First-principles data

crystal & symmetry & system & theory & result \\
\hline
BaRhPdSn2 & No. 129 & - & r2SCAN & imaginary part of the dielectric constant due to interband transitions at 0.5 eV 34; imaginary part of the dielectric constant due to interband transitions at 0.75 eV 46; imaginary part of the dielectric constant due to interband transitions at 1 eV 36; imaginary part of the dielectric constant due to interband transitions at 1.25 eV 32; imaginary part of the dielectric constant due to interband transitions at 1.5 eV 24; imaginary part of the dielectric constant due to interband transitions at 2 eV 12 \\
InBi & P63mc & (10-10) surface, ending in InBi over InBi & r²SCAN+rVV10 & outward displacement of the outermost In atoms relative to the slab centre -0.68 Å; outward displacement of the outermost Bi atoms relative to the slab centre 0.30 Å \\